1. Ge₄₄S₃₆Sb₂₀ glass: r²SCAN+rVV10 (remark: a learned potential made the glass; this method failed its lab check; its conductivities tend to be low) AF thermal conductivity at 100 K 0.181 W/m-K, AF thermal conductivity at 150 K 0.197 W/m-K, AF thermal conductivity at 200 K 0.204 W/m-K, AF thermal conductivity at 250 K 0.208 W/m-K, AF thermal conductivity at 400 K 0.212 W/m-K, AF thermal conductivity at 500 K 0.213 W/m-K
2. amorphous Zn64In36 oxide: r²SCAN+rVV10 (remark: a learned potential made the glass; this method failed its lab check; its conductivities tend to be low) AF thermal conductivity at 100 K 0.463 W/m-K, AF thermal conductivity at 150 K 0.590 W/m-K, AF thermal conductivity at 200 K 0.675 W/m-K, AF thermal conductivity at 250 K 0.731 W/m-K, AF thermal conductivity at 400 K 0.815 W/m-K, AF thermal conductivity at 500 K 0.839 W/m-K
3. Te₄₂Ge₃₄Se₂₄ glass: r²SCAN+rVV10 (remark: a learned potential made the glass; this method failed its lab check; its conductivities tend to be low) AF thermal conductivity at 100 K 0.125 W/m-K, AF thermal conductivity at 150 K 0.131 W/m-K, AF thermal conductivity at 200 K 0.133 W/m-K, AF thermal conductivity at 250 K 0.134 W/m-K, AF thermal conductivity at 400 K 0.135 W/m-K, AF thermal conductivity at 500 K 0.136 W/m-K
4. SiO₂-doped In₂O₃ glass (16.5 mol% SiO₂): r²SCAN+rVV10 (remark: a learned potential made the glass; this method failed its lab check; its conductivities tend to be low) AF thermal conductivity at 100 K 0.432 W/m-K, AF thermal conductivity at 150 K 0.561 W/m-K, AF thermal conductivity at 200 K 0.648 W/m-K, AF thermal conductivity at 250 K 0.707 W/m-K, AF thermal conductivity at 400 K 0.795 W/m-K, AF thermal conductivity at 500 K 0.821 W/m-K
5. Se₄₆Ge₂₅Ga₁₉Te₁₀ glass: r²SCAN+rVV10 (remark: a learned potential made the glass; this method failed its lab check; its conductivities tend to be low) AF thermal conductivity at 600 K 0.197 W/m-K
6. Te₇₂Ge₁₈Se₁₀ glass: r²SCAN+rVV10 (remark: a learned potential made the glass; this method failed its lab check; its conductivities tend to be low) AF thermal conductivity at 100 K 0.118 W/m-K, AF thermal conductivity at 150 K 0.122 W/m-K, AF thermal conductivity at 200 K 0.124 W/m-K, AF thermal conductivity at 250 K 0.124 W/m-K, AF thermal conductivity at 400 K 0.125 W/m-K, AF thermal conductivity at 500 K 0.125 W/m-K
7. SiO₂-CaO glass (43 mol% CaO, balance SiO₂): r²SCAN+rVV10 (remark: a learned potential made the glass; this method failed its lab check; its conductivities tend to be low) AF thermal conductivity at 600 K 0.944 W/m-K
8. amorphous Hf50Zr27Al13Nb10 oxide: r²SCAN+rVV10 (remark: a learned potential made the glass; this method failed its lab check; its conductivities tend to be low) AF thermal conductivity at 100 K 0.402 W/m-K, AF thermal conductivity at 150 K 0.572 W/m-K, AF thermal conductivity at 200 K 0.702 W/m-K, AF thermal conductivity at 250 K 0.797 W/m-K, AF thermal conductivity at 400 K 0.954 W/m-K, AF thermal conductivity at 500 K 1.00 W/m-K
9. Te₃₅Sb₃₄Ge₃₁ glass: r²SCAN+rVV10 (remark: a learned potential made the glass; this method failed its lab check; its conductivities tend to be low) AF thermal conductivity at 100 K 0.152 W/m-K, AF thermal conductivity at 150 K 0.158 W/m-K, AF thermal conductivity at 200 K 0.161 W/m-K, AF thermal conductivity at 250 K 0.162 W/m-K, AF thermal conductivity at 400 K 0.163 W/m-K, AF thermal conductivity at 500 K 0.164 W/m-K
10. La₂O₃/Al₂O₃-doped Ta₂O₅ glass (12 mol% La₂O₃ and 11 mol% Al₂O₃): r²SCAN+rVV10 (remark: a learned potential made the glass; this method failed its lab check; its conductivities tend to be low) AF thermal conductivity at 600 K 0.778 W/m-K
11. amorphous Al53Hf29Si18 oxide: r²SCAN+rVV10 (remark: a learned potential made the glass; this method failed its lab check; its conductivities tend to be low) AF thermal conductivity at 100 K 0.379 W/m-K, AF thermal conductivity at 150 K 0.567 W/m-K, AF thermal conductivity at 200 K 0.714 W/m-K, AF thermal conductivity at 250 K 0.825 W/m-K, AF thermal conductivity at 400 K 1.01 W/m-K, AF thermal conductivity at 500 K 1.08 W/m-K
12. amorphous Si55N28C12H5 at 2.424 g/cm³: r²SCAN+rVV10 (remark: a learned potential made the glass; this method failed its lab check; its conductivities tend to be low) AF thermal conductivity at 100 K 0.401 W/m-K, AF thermal conductivity at 150 K 0.596 W/m-K, AF thermal conductivity at 200 K 0.728 W/m-K, AF thermal conductivity at 250 K 0.818 W/m-K, AF thermal conductivity at 400 K 0.960 W/m-K, AF thermal conductivity at 500 K 1.00 W/m-K
13. B₂O₃/Al₂O₃-doped SiO₂ glass (19.1 mol% B₂O₃ and 4.3 mol% Al₂O₃): r²SCAN+rVV10 (remark: a learned potential made the glass; this method failed its lab check; its conductivities tend to be low) AF thermal conductivity at 100 K 0.400 W/m-K, AF thermal conductivity at 150 K 0.551 W/m-K, AF thermal conductivity at 200 K 0.660 W/m-K, AF thermal conductivity at 250 K 0.741 W/m-K, AF thermal conductivity at 400 K 0.892 W/m-K, AF thermal conductivity at 500 K 0.950 W/m-K
14. ZnO-GeO₂-WO₃-Ga₂O₃ glass (31.9 mol% GeO₂, 21.3 mol% WO₃ and 6.4 mol% Ga₂O₃, balance ZnO): r²SCAN+rVV10 (remark: a learned potential made the glass; this method failed its lab check; its conductivities tend to be low) AF thermal conductivity at 100 K 0.370 W/m-K, AF thermal conductivity at 150 K 0.469 W/m-K, AF thermal conductivity at 200 K 0.531 W/m-K, AF thermal conductivity at 250 K 0.574 W/m-K, AF thermal conductivity at 400 K 0.645 W/m-K, AF thermal conductivity at 500 K 0.669 W/m-K
15. amorphous Zn61Sn32Al7 oxide: r²SCAN+rVV10 (remark: a learned potential made the glass; this method failed its lab check; its conductivities tend to be low) AF thermal conductivity at 600 K 0.913 W/m-K
16. amorphous Si50K29Na21 oxide: r²SCAN+rVV10 (remark: a learned potential made the glass; this method failed its lab check; its conductivities tend to be low) AF thermal conductivity at 100 K 0.374 W/m-K, AF thermal conductivity at 150 K 0.469 W/m-K, AF thermal conductivity at 200 K 0.528 W/m-K, AF thermal conductivity at 250 K 0.569 W/m-K, AF thermal conductivity at 400 K 0.642 W/m-K, AF thermal conductivity at 500 K 0.668 W/m-K
17. Sn₀.₅₃Zn₀.₄₇O₁.₅₃ glass: r²SCAN+rVV10 (remark: a learned potential made the glass; this method failed its lab check; its conductivities tend to be low) AF thermal conductivity at 100 K 0.453 W/m-K, AF thermal conductivity at 150 K 0.594 W/m-K, AF thermal conductivity at 200 K 0.689 W/m-K, AF thermal conductivity at 250 K 0.755 W/m-K, AF thermal conductivity at 400 K 0.856 W/m-K, AF thermal conductivity at 500 K 0.886 W/m-K
18. La₂O₃-SiO₂ glass (41.8 mol% La₂O₃, balance SiO₂): r²SCAN+rVV10 (remark: a learned potential made the glass; this method failed its lab check; its conductivities tend to be low) AF thermal conductivity at 100 K 0.370 W/m-K, AF thermal conductivity at 150 K 0.476 W/m-K, AF thermal conductivity at 200 K 0.547 W/m-K, AF thermal conductivity at 250 K 0.596 W/m-K, AF thermal conductivity at 400 K 0.677 W/m-K, AF thermal conductivity at 500 K 0.703 W/m-K
19. Si₀.₄₁Al₀.₃La₀.₂₉ON₀.₄₇ glass: r²SCAN+rVV10 (remark: a learned potential made the glass; this method failed its lab check; its conductivities tend to be low) AF thermal conductivity at 100 K 0.370 W/m-K, AF thermal conductivity at 150 K 0.531 W/m-K, AF thermal conductivity at 200 K 0.648 W/m-K, AF thermal conductivity at 250 K 0.734 W/m-K, AF thermal conductivity at 400 K 0.881 W/m-K, AF thermal conductivity at 500 K 0.930 W/m-K
20. Te₇₀Ge₁₅In₁₅ glass: r²SCAN+rVV10 (remark: a learned potential made the glass; this method failed its lab check; its conductivities tend to be low) AF thermal conductivity at 600 K 0.132 W/m-K
21. P₂O₅/Li₂O-doped SiO₂ glass (10.5 mol% P₂O₅ and 6.4 mol% Li₂O): r²SCAN+rVV10 (remark: a learned potential made the glass; this method failed its lab check; its conductivities tend to be low) AF thermal conductivity at 600 K 1.00 W/m-K
22. Si₀.₆B₀.₄ glass (ρ = 1.956 g/cm³): r²SCAN+rVV10 (remark: a learned potential made the glass; this method failed its lab check; its conductivities tend to be low) AF thermal conductivity at 100 K 0.358 W/m-K, AF thermal conductivity at 150 K 0.481 W/m-K, AF thermal conductivity at 200 K 0.553 W/m-K, AF thermal conductivity at 250 K 0.596 W/m-K, AF thermal conductivity at 400 K 0.654 W/m-K, AF thermal conductivity at 500 K 0.669 W/m-K
23. Si₀.₃₈B₀.₃₇H₀.₂₅ glass (ρ = 2.259 g/cm³): r²SCAN+rVV10 (remark: a learned potential made the glass; this method failed its lab check; its conductivities tend to be low) AF thermal conductivity at 100 K 0.343 W/m-K, AF thermal conductivity at 150 K 0.453 W/m-K, AF thermal conductivity at 200 K 0.521 W/m-K, AF thermal conductivity at 250 K 0.566 W/m-K, AF thermal conductivity at 400 K 0.636 W/m-K, AF thermal conductivity at 500 K 0.659 W/m-K
24. SiO₂-P₂O₅-TiO₂ glass (18.8 mol% TiO₂ and 17.6 mol% P₂O₅, balance SiO₂): r²SCAN+rVV10 (remark: a learned potential made the glass; this method failed its lab check; its conductivities tend to be low) AF thermal conductivity at 600 K 0.966 W/m-K
25. Al₀.₆₈La₀.₃₂O₁.₅ glass: r²SCAN+rVV10 (remark: a learned potential made the glass; this method failed its lab check; its conductivities tend to be low) AF thermal conductivity at 600 K 1.06 W/m-K
26. Al₂O₃-P₂O₅-B₂O₃ glass (25 mol% P₂O₅ and 11 mol% B₂O₃, balance Al₂O₃): r²SCAN+rVV10 (remark: a learned potential made the glass; this method failed its lab check; its conductivities tend to be low) AF thermal conductivity at 600 K 1.22 W/m-K
27. amorphous Zn65Ge25W10 oxide: r²SCAN+rVV10 (remark: a learned potential made the glass; this method failed its lab check; its conductivities tend to be low) AF thermal conductivity at 100 K 0.402 W/m-K, AF thermal conductivity at 150 K 0.506 W/m-K, AF thermal conductivity at 200 K 0.571 W/m-K, AF thermal conductivity at 250 K 0.615 W/m-K, AF thermal conductivity at 400 K 0.684 W/m-K, AF thermal conductivity at 500 K 0.706 W/m-K
28. SnO₂-Ga₂O₃-Al₂O₃ glass (13.9 mol% Ga₂O₃ and 12.7 mol% Al₂O₃, balance SnO₂): r²SCAN+rVV10 (remark: a learned potential made the glass; this method failed its lab check; its conductivities tend to be low) AF thermal conductivity at 100 K 0.426 W/m-K, AF thermal conductivity at 150 K 0.588 W/m-K, AF thermal conductivity at 200 K 0.704 W/m-K, AF thermal conductivity at 250 K 0.788 W/m-K, AF thermal conductivity at 400 K 0.923 W/m-K, AF thermal conductivity at 500 K 0.965 W/m-K
29. ZnO-SnO₂-Ga₂O₃ glass (40.4 mol% SnO₂ and 6.4 mol% Ga₂O₃, balance ZnO): r²SCAN+rVV10 (remark: a learned potential made the glass; this method failed its lab check; its conductivities tend to be low) AF thermal conductivity at 600 K 0.949 W/m-K
30. SiO₂-doped Al₂O₃ glass (13.1 mol% SiO₂): r²SCAN+rVV10 (remark: a learned potential made the glass; this method failed its lab check; its conductivities tend to be low) AF thermal conductivity at 100 K 0.559 W/m-K, AF thermal conductivity at 150 K 0.909 W/m-K, AF thermal conductivity at 200 K 1.19 W/m-K, AF thermal conductivity at 250 K 1.39 W/m-K, AF thermal conductivity at 400 K 1.74 W/m-K, AF thermal conductivity at 500 K 1.86 W/m-K
31. Al₂O₃-HfO₂-Nb₂O₅ glass (37.4 mol% HfO₂ and 5.7 mol% Nb₂O₅, balance Al₂O₃): r²SCAN+rVV10 (remark: a learned potential made the glass; this method failed its lab check; its conductivities tend to be low) AF thermal conductivity at 600 K 1.35 W/m-K
32. amorphous Al62Hf38 oxide: r²SCAN+rVV10 (remark: a learned potential made the glass; this method failed its lab check; its conductivities tend to be low) AF thermal conductivity at 600 K 1.19 W/m-K